r2SCAN meta-GGA run on trigonal Al2EuGe2(10-10) in P-3m1, outermost layer Eu, subsurface AlGe and, on the other side, outermost layer AlGe, subsurface AlGe finished: mean surface energy γ = 1.07 J m⁻², half the trace of the mean surface stress tensor (tensile positive) = 0.6 N/m
PBEsol+D3 run on orthorhombic CSe2 in Cmce finished: reciprocal of the direction-averaged inverse hole effective mass = 1.106 m_0
r2SCAN meta-GGA run on orthorhombic OsSb2 in Pnnm finished: average QTAIM atomic volume of Os = 20.4 Å³, average QTAIM atomic volume of Sb = 22.3 Å³
r²SCAN+SOC run on Zr2TiNi4Sb4 in I-42m, electrons (remark: The undoped crystal's own electrons and holes change the coefficient by 10 μV/K or more up to 10¹⁸ per cm³ at 600 K and up to 10¹⁹ at 900 K, and the second set's often at heavier doping and lower temperature too. Those values hang on the gap, and on giving electrons and holes the same relaxation time. HSE06 gives these bands a gap of 0.69 eV) finished: thermopower S with 1e+18 carriers/cm³ at 900 K = -95 μV K⁻¹, thermopower S with 1e+19 carriers/cm³ at 900 K = -309 μV K⁻¹, thermopower S with 1e+20 carriers/cm³ at 900 K = -341 μV K⁻¹, thermopower S with 1e+21 carriers/cm³ at 900 K = -165 μV K⁻¹
r2SCAN meta-GGA run on Mg2Au6Zn in P42/mnm finished: ρλ product along the least favorable axis = 16.5 ×10⁻¹⁶ Ω m²
r2SCAN meta-GGA run on orthorhombic TiLaAsO2 in Cmcm, at 600 K (remark: metallic, and in good metals electrons carry most of the heat; the lattice part leaves out scattering by electrons, so may be too high) finished: a-axis lattice thermal conductivity of a single 100 nm grain = 3.0 W/(m·K), κ_L ∥ b (within one 100 nm grain) = 2.5 W/(m·K), phonon thermal conductivity in the c direction inside one 100 nm grain = 2.7 W/(m·K)
r²SCAN+rVV10 run on Cs2Y2ZrSe6 in C2/m finished: elastic stiffness C46 = 6.5 GPa
r2SCAN meta-GGA run on Ba4SrIn2 in R-3m finished: Fermi-level DOS projected onto Ba 5d orbitals (per eV per Ba atom) = 0.61, Fermi-level DOS projected onto Sr 4d orbitals (per eV per Sr atom) = 0.49, Fermi-level DOS projected onto In 5s orbitals (per eV per In atom) = 0.014, Fermi-level DOS projected onto In 5p orbitals (per eV per In atom) = 1.53
r²SCAN+rVV10 with HSE06 band edges run on P63/mmc BN(0001) on C2/m MnPS3(001), fit 2 finished: valence-band edge of BN above that of MnPS3 = 0.533 eV, conduction-band edge of BN above that of MnPS3 = 3.06 eV
r²SCAN+U run on monoclinic NaFePO4F in C2/c finished: electron DOS effective mass = 38 m_0, effective density of states in the conduction band at 300 K = 5.9e+21 per cm³, energy offset of the next same-spin conduction band = 0.00 eV, effective mass of a hole (m*_h) = 2.3 m_0, density-of-states mass m_d* for holes = 2.3 m_0, effective DOS N_v (T = 300 K) = 8.5e+19 per cm³
r²SCAN+rVV10 run on monoclinic U2AgRb3Se6 in C2/m finished: occupied U 5f band center relative to the Fermi level = -1.03 eV, Se 4p orbital occupancy per atom = 4.7, occupied Se 4p band center relative to the Fermi level = -2.76 eV
r2SCAN meta-GGA run on hexagonal Bi5Ta3In in P6/mmm, -3% biaxial strain in the (10-10) plane, other dimensions held finished: nearest-neighbor distance averaged over all atoms = 3.007 angstrom, minimum first-shell coordination distance d_min of Bi = 2.823 angstrom, maximum first-shell bond length around bismuth = 3.321 angstrom